According to r2SCAN+U shifted to the HSE06 gap, hexagonal SrFe₃Cr₉O₁₉ (P6₃/mmc, no. 194) has a n_o(589 nm) of 2.65 and an index of refraction for c-polarized light (589 nm) of 2.60.
At the r2SCAN+rVV10 level, hexagonal LaPuCl₆ (P6̄, no. 174) shows a first-neighbor distance r(Pu–Cl) of 2.90 Å and a first-neighbor distance r(La–Cl) of 2.94 Å.
At the r2SCAN shifted to the HSE06 gap level, AlN (P42/mnm) shows a n_o(589 nm) of 2.01 and an index of refraction for c-polarized light (589 nm) of 1.98. In experiments on AlN (hexagonal, P63mc), the refractive index is 2.11 (at 589 nm, in the basal plane). In experiments on AlN (wurtzite, P63mc), the refractive index is 2.16 (at 1550 nm, along c).
At the r2SCAN+U level, monoclinic MnF₃ (manganese(III) fluoride) (P2₁/c, no. 14) shows a ΔE_hull of 52 meV/atom and a density of 3.70 g/cm3. In the lab, MnF3 (triclinic, distorted rhombohedral, P-1) shows a density of 3.66 g/cm³ (powder, X-ray diffraction).
At the r2SCAN level, rhombohedral Mn₃FeSi₄ (R3, no. 146) shows a mean atomic volume of 11.6 A^3/atom.
According to r2SCAN, orthorhombic FeRu₂Ir (Pnma, no. 62) has a bare plasma frequency ω_pl of 3.17 eV, a v_F,rms of 2.45 ×10⁵ m/s, a ρλ of 13.3 ×10⁻¹⁶ Ω m², a smallest intraband plasma frequency of 2.73 eV, a largest principal plasma frequency of 3.83 eV and a ρλ product along the best axis of 10.0 ×10⁻¹⁶ Ω m².
According to r2SCAN, orthorhombic AgScSnS₃ (Cmcm, no. 63) has a mean atomic volume of 22.5 A^3/atom.
At the r2SCAN level, orthorhombic FeCo₂Sn₃ (Pmma, no. 51) shows an axial strain ε_a (%) at a volume strain of 1% of 0.32, a relative change in lattice constant b (%) for a volume expansion of 1% of 0.39 and a Δc/c_0 in percent at a ΔV/V_0 of 1% of 0.29.
At the r2SCAN level, rhombohedral Zr₂PdZn₁₆ (R3m, no. 160) shows a K_0 of 116 GPa.
According to r2SCAN, YCuSe2 (C2/m) has an rms displacement of Y along the a axis at 298 K of 0.097 Å, a root mean square displacement (RMSD) of Y along the crystallographic b axis at 298 K of 0.085 Å, an rms displacement of Y along c at 298 K of 0.089 Å, an rms displacement of Cu along the a axis at 298 K of 0.119 Å, a root mean square displacement (RMSD) of Cu along the crystallographic b axis at 298 K of 0.119 Å and an rms displacement of Cu along c at 298 K of 0.128 Å.
According to r2SCAN with HSE06 band edges, Cd vacancy in Cd2SnSiP4 (I-4) (site 2c at 0 0.5 0.25) has a (2−/−) defect level above the top of the valence band of 0.69 eV and a (2−/−) defect level below the bottom of the conduction band of 1.26 eV.
According to r2SCAN, Pd5AuBi (P4/mmm) has a Bi 6p orbital occupancy per atom of 3.0 and a band center ε_6p − E_F of occupied Bi states of -3.85 eV.
At the r2SCAN level, tetragonal LuAu₄ (I4/m, no. 87) shows an intraband plasma frequency Ω_p of 5.3 eV, a r.m.s. band velocity at the Fermi level of 0.86 ×10⁶ m/s, a D(E_F) including both spins of 0.27 per eV per atom, an electron-phonon coupling strength of 0.26, an electron-phonon coupling parameter for transport of 0.26 and a phonon energy ħω where cumulative λ_tr(ω) reaches λ_tr/2 of 8.5 meV.
At the derived from HSE06, and from the Bethe-Salpeter equation (on r2SCAN's bands, from G0W0's gap), with any spin-orbit correction level, orthorhombic SiO(SO₃) (Pnma, no. 62) (gap: G0W0) shows an optical gap (first bright exciton, SOC-corrected) of 6.27 eV.
At the HSE06 level, HfMo2O8 (P-31c) shows an ε_∞ of 3.59, an index of refraction (n) of 1.89, an optical anisotropy Δn of 0.103, an optical reflectivity at photon energies below E_g of 0.095 and an α_e of 18.4 Å³ per formula unit.
According to r2SCAN, monoclinic La₈In₂Al (C2/m, no. 12) has a J_s of 0.013 T and a spin polarisation at the Fermi level of 8 %.
According to r2SCAN, Mg2GaSn2 (Cmc21) has a DOS at E_F with SOC of 0.33 per eV per atom.
At the HSE06 level, Ti_Si in Si-N-O glass (40 at.% N and 20 at.% O, balance Si) (site average) (remark: this method missed its lab check in oxides; a learned potential made the glass; only 1 of 6 sites gave a value) shows an unrelaxed charge transition level from E_VBM, +1 → 0 in the +1 geometry of 1.51 eV and a +1 → 0 charge transition level below the conduction band bottom, atoms fixed in the relaxed structure of charge state +1 of 3.27 eV.
At the r2SCAN+U level, rhombohedral Ba₆Mn₅O₁₅ (R32, no. 155) shows a ΔE_hull of 1 meV/atom and a density of 5.90 g/cm3.
According to HSE06 + SOC, electrons in BaCu2GeSeS3 (P1) has a Seebeck coefficient S at T = 900 K and doping concentration 1e+18 cm⁻³ of -531 μV K⁻¹, a Seebeck coefficient S at T = 900 K and doping concentration 1e+19 cm⁻³ of -334 μV K⁻¹ and a Seebeck coefficient S at T = 900 K and doping concentration 1e+20 cm⁻³ of -155 μV K⁻¹.
At the HSE06 level, Be_Si in 4H-silicon carbide (Wyckoff site 2b, x = 1/3, y = 2/3, z = 0.25) shows a (2−/−) defect level above the top of the valence band of 1.15 eV and a (2−/−) defect level below the bottom of the conduction band of 1.99 eV. Experiment gives SiC (6H, P63mc) a defect level above the valence band of 0.6 eV (for Be, acceptor, second of two levels, p-type, Hall effect). Experiment gives SiC (phase not stated) a defect level above the valence band of 0.42 eV (for Be, Hall mobility, acceptor, one of two levels of double acceptor, simplified analysis, Hall measurements).
According to r2SCAN+rVV10, tetragonal NaMgSb (P4/nmm, no. 129) has an electron effective mass in the ab plane of 0.43 m_0 and an electron effective mass along c of 0.49 m_0.
At the a dielectric-dependent hybrid + SOC level, the SrSnₓGe₁₋ₓO₃ (x = 0.75)–Sr₀.₅Pb₀.₅Sn₀.₇₅Ge₀.₂₅O₃ heterointerface, (001) orientation, at the in-plane lattice constant of SrTiO₃ shows a valence band offset of SrSn₀.₇₅Ge₀.₂₅O₃ with respect to Sr₀.₅Pb₀.₅Sn₀.₇₅Ge₀.₂₅O₃ of -1.16 eV, a computed energy gap of SrSn₀.₇₅Ge₀.₂₅O₃ of 4.17 eV and a computed energy gap of Sr₀.₅Pb₀.₅Sn₀.₇₅Ge₀.₂₅O₃ of 2.94 eV.
At the r2SCAN+rVV10 level, monoclinic Ba₃Zn₂Sb₄ (C2/m, no. 12) shows a bare plasma frequency ω_pl of 1.01 eV, a v_F,rms of 2.06 ×10⁵ m/s, a ρλ of 106 ×10⁻¹⁶ Ω m², a smallest intraband plasma frequency of 0.68 eV, a largest principal plasma frequency of 1.28 eV and a ρλ product along the best axis of 70.3 ×10⁻¹⁶ Ω m².
According to r2SCAN, orthorhombic CaYAuSe₃ (Pnma, no. 62) has a computed smallest direct gap of 0.58 eV and a computed SOC-corrected band gap of 0.55 eV.
According to HSE06, triclinic AgSc₁₅O₁₆(SeO₃)₈ (P1, no. 1) has a computed energy band gap of 2.68 eV.
According to r2SCAN, pyrochlore indium germanate has a principal EFG component V_zz at the In site of -11.8 ×10²¹ V/m², an EFG asymmetry parameter η at the In site of 0.00, an unsigned quadrupole coupling constant (QCC) of In of 220 MHz, a highest pure quadrupole resonance frequency of indium of 36.6 MHz, a principal EFG component V_zz at the Ge site of 1.82 ×10²¹ V/m² and an EFG asymmetry parameter η at the Ge site of 0.00.
At the r2SCAN level, hexagonal Ta₂Ni₃Al (P6₃/mmc, no. 194) shows a Ta 5d PDOS at E_F (states/eV/Ta atom) of 1.32, a Ni 3d PDOS at E_F (states/eV/Ni atom) of 0.76 and an Al 3p PDOS at E_F (states/eV/Al atom) of 0.36.
According to LDA, LuSi (Cmcm) has a density of states within about 0.2 eV of the Fermi energy of 0.453 states/eV per atom and a mean Fermi velocity ⟨v_F⟩ of 4.988 10⁵ m/s.
According to r2SCAN, Mn2Pd5As (Pbam) has a density of states at the Fermi energy of 0.40 per eV per atom.
According to r2SCAN shifted to the HSE06 gap, K2NiF4-type dicalcium silicate (I4/mmm, no. 139) has a zero-frequency electronic refractive index of 1.81, an ε_∞ of 3.29, a refractive index at a wavelength of 589 nm of 1.83, a double refraction at long wavelengths of 0.012, a 589 nm birefringence of 0.013 and an Abbe value of 62. As measured, Ca2SiO4 (larnite, P21/c) has a size of the birefringence of 0.023 (at 589 nm). As measured, Ca2SiO4 (β (larnite), P21/c) has a refractive index of 1.715 (at 589 nm).
At the r2SCAN level, monoclinic Li₃CeSc₂Se₆ (C2/m, no. 12) shows a ΔE_hull of 16 meV/atom, a cohesive energy of 4.51 eV atom⁻¹ and a density of 4.50 g/cm3.